| Formula | Symmetry | Theory | Compression modulus [GPa] |
|---|---|---|---|
| TiPdSi | P6₃mc | HSE06 | 164 |